crystal; symmetry; method; result
Al2 Hf1 Ru1; I-4m2, tetragonal; PET-MAD-S 1.6 (machine-learned potential); "unit-cell volume 125.8 Å³; number of atoms in the cell 8; volume per atom 15.72 Å³"
Ir1 K2 O7 Pr2; R-3c, rhombohedral; r2SCAN; "conventional cell volume (hexagonal axes, 72 atoms) 1077 Å³; volume per atom 14.96 Å³"
La4Zn4Al3In; Pm; PBEsol; "unit cell volume 273.2 Å³; number of formula units Z 1"
B1 VC; -; r2SCAN; "cell volume V (Z = 4) 71.14 Å³; volume per atom 8.893 Å³"
Ba1 P1 Ru1 Zn1; P4/nmm, tetragonal; PET-OMAD-S (machine-learned potential); "cell volume V 184.5 Å³; number of formula units Z 2"
C1 Cd2 K4 S2; P4/mmm, tetragonal; PET-MAD-S 1.6 (machine-learned potential); "volume of the unit cell 241.7 Å³; number of formula units Z 1"
Ba3SSe2; P-3m1; LDA; volume of the unit cell (6 atoms) 199.1 Å³
tetragonal BiOCl; P4/nmm, tetragonal; PBEsol; "unit cell volume 110.7 Å³; number of formula units Z 2"